tetragonal SnY$_{2}$La$_{4}$SiC$_{2}$ [I4/mmm]
functional: PET-MAD-S 1.6 (machine-learned potential)
conventional cell volume: 517.1 Å³
number of formula units Z: 2

orthorhombic Ti$_{2}$MoNbO$_{8}$ [C222]
functional: MACE-MPA-0 (machine-learned potential)
volume of the conventional unit cell (Z = 2): 311.6 Å³

CuAlTi2O6 [R3]
functional: PET-MAD-S 1.6 (machine-learned potential)
volume of the unit cell (hexagonal axes, 30 atoms): 293.7 Å³

ZnO [F-43m]
functional: vdW-DF-C09
volume of the conventional unit cell: 94.38 Å³
number of atoms in the cell: 8
volume per atom: 11.80 Å³

trigonal PbFe$_{2}$ [P-3m1]
functional: PET-OMat-S (machine-learned potential)
volume of the unit cell: 96.45 Å³
number of atoms in the cell: 6

GdOCl [P4/nmm]
functional: hybrid DFT (HSE06)
volume of the unit cell: 108.3 Å³
number of atoms in the cell: 6

tetragonal Pt$_{2}$MgSi [I4/mmm]
functional: TPSS
cell volume V: 117.6 Å³
number of formula units Z: 2

rhombohedral SnInBr$_{3}$ [R3c]
functional: PET-OMAD-S (machine-learned potential)
volume of the conventional unit cell (hexagonal axes, Z = 6): 1078 Å³

tetragonal Ti$_{2}$NbZrGe$_{2}$ [I4mm]
functional: DFT-PBEsol
volume of the conventional unit cell (12 atoms): 200.8 Å³

Nb6MoPd [R-3m]
functional: r2SCAN+rVV10
unit cell volume (hexagonal axes): 408.7 Å³
number of atoms in the cell: 24

tetragonal Zn$_{2}$SnMgTe$_{4}$ [I-4]
functional: HSE12+SOC
unit-cell volume: 542.6 Å³
number of formula units Z: 2

tetragonal OsK$_{2}$Cl$_{5}$Br [I4mm]
functional: DFT-PBE
unit cell volume (18 atoms): 512.6 Å³
volume per atom: 28.48 Å³

Mo$_{2}$Zr Laves phase
functional: DFT (r2SCAN)
cell volume (Z = 8): 437.5 Å³

orthorhombic Cu$_{3}$SrO$_{4}$ [Cmmm]
functional: r2SCAN+rVV10
cell volume V: 208.3 Å³
number of atoms in the cell: 16

Mn₂NdGe₂ [I4/mmm]
functional: DFT (r2SCAN)
unit-cell volume (Z = 2): 190.1 Å³

monoclinic Ag$_{7}$InO$_{4}$ [C2/m]
functional: PET-MAD-S 1.6 (machine-learned potential)
remark: doubtful: it relaxed to a cell whose proportions differ from the given one's by over 8%
volume of the conventional unit cell: 435.9 Å³
number of formula units Z: 2

orthorhombic HgCd$_{3}$S$_{2}$Se$_{2}$ [Pmm2]
functional: r2SCAN+D4
unit-cell volume: 215.4 Å³
number of formula units Z: 1

orthorhombic NaGe$_{3}$P$_{3}$ [Pmc2$_{1}$]
functional: optB86b-vdW
unit cell volume (14 atoms): 315.0 Å³
volume per atom: 22.50 Å³

B2 PdLi
functional: PET-OMAD-S (machine-learned potential)
cell volume V (Z = 1): 25.38 Å³

HfTiGe2O8 [Imm2]
functional: BEEF-vdW
unit cell volume: 260.0 Å³
number of formula units Z: 2
volume per atom: 10.83 Å³

7M weberite calcium pyrotantalate
functional: r2SCAN+rVV10
cell volume V: 3933 Å³
number of formula units Z: 28

rhombohedral InRbS$_{2}$ [R-3m]
functional: DFT (r2SCAN)
unit cell volume (hexagonal axes): 305.0 Å³
number of atoms in the cell: 12

B-type scandium oxide [C2/m]
functional: DFT (r2SCAN)
unit cell volume: 331.8 Å³
number of atoms in the cell: 30

Ca2La2PdPt2 [C2/m]
functional: DFT (r2SCAN)
cell volume: 400.5 Å³
number of atoms in the cell: 14
volume per atom: 28.61 Å³

tetragonal Pt$_{3}$IrSc$_{2}$Ge$_{4}$ [P-4m2]
functional: DFT (r2SCAN)
cell volume: 172.7 Å³
number of atoms in the cell: 10

monoclinic SnSc$_{2}$S$_{4}$ [C2/m]
functional: r2SCAN+SOC
conventional cell volume (14 atoms): 329.1 Å³

AgBiP2S6 [P-1]
functional: SCAN
unit cell volume: 455.8 Å³
number of formula units Z: 2

rhombohedral Sn$_{2}$AlCuO$_{6}$ [R3]
functional: DFT (r2SCAN)
unit-cell volume (hexagonal axes): 326.3 Å³
number of atoms in the cell: 30

orthorhombic ReWB$_{2}$ [Amm2]
functional: DFT (r2SCAN)
unit cell volume (8 atoms): 81.28 Å³
volume per atom: 10.16 Å³

tetragonal Al$_{4}$Mo [I4/m]
functional: DFT-PBEsol
cell volume (Z = 2): 150.6 Å³

MgZn2F6 [P-31m]
functional: vdW-DF-cx
unit-cell volume (Z = 1): 103.8 Å³
volume per atom: 11.54 Å³

orthorhombic CrFeMgO$_{4}$ [Imma]
functional: r2SCAN+U
cell volume: 296.8 Å³
number of formula units Z: 4